Computed values

CaIrGa3 in I4mm by hybrid DFT (HSE06) -> density of states within about 0.2 eV of the Fermi level 0.410 states/eV per atom
TlZnSbSe3 in P21/m by r2SCAN+rVV10 -> energy above hull 49 meV/atom, cohesive energy 2.98 eV/atom, density 6.20 g/cm³, formation energy with spin-orbit coupling -0.458 eV/atom
KMgRuCl<sub>6</sub> in P312 by r2SCAN+rVV10 -> hole mass (in the ab plane) 31 m_e, hole mass (along c) 36 m_e
Mo(PO4)2 in P-3m1 by r2SCAN+rVV10 -> formation energy -2.13 eV per atom
Sc<sub>5</sub>Co<sub>2</sub>Ge in I4/mcm by DFT (r2SCAN) -> electrons per atom (filled shells, Sc 3d) 1.8, band centre from the Fermi level (filled shells, Sc 3d) -1.63 eV, electrons per atom (filled shells, Co 3d) 7.9, band centre from the Fermi level (filled shells, Co 3d) -1.95 eV, electrons per atom (filled shells, Ge 4s) 1.5, band centre from the Fermi level (filled shells, Ge 4s) -8.77 eV
(11-1)-oriented MgGa<sub>2</sub>F<sub>6</sub> surface in C2/c, F (out of MgF) termination above Mg (out of MgF) and 3 F, from the bulk band edges by hybrid DFT (HSE06) -> surface ionization energy 8.74 eV
amorphous C87Si13 at 2.571 g/cm³ by r2SCAN+rVV10 (remark: a learned potential made the glass; this method failed its lab check; its conductivities tend to be low) -> Allen-Feldman thermal conductivity at 300 K 1.52 W/(m K), thermal diffusivity at 300 K 0.798 mm²/s
RuOs<sub>2</sub> in Cmcm by DFT (r2SCAN) -> volume 13.8 Å³ per atom